DFT results

Calculations on YMg2Pd3 in P4/mmm with DFT-r2SCAN yield an Y 4d projected DOS at the Fermi level (states/eV per Y atom) of 0.65 and a Pd 4d projected DOS at the Fermi level (states/eV per Pd atom) of 0.17. Calculations on P6$_3$mc AlN(11$\bar{2}$0) covered by Fm$\bar{3}$m RbCl(100) with r2SCAN+rVV10 yield a work of interfacial separation of 0.376 J m-2, a shortest nearest-neighbour distance across the interface of 2.38 Å and an interface dipole potential step ΔV of -1.65 eV.